Simulation summary

orthorhombic CaThGa3 intermetallic [Cmcm] by r2SCAN => Fermi-level density of states g(E_F) in the presence of SOC 0.40 per eV per atom
orthorhombic Hf2Co2Zn intermetallic [Immm] by r2SCAN => Fermi-level density of states g(E_F) in the presence of SOC 0.49 per eV per atom, cohesive energy with SOC 4.85 eV per atom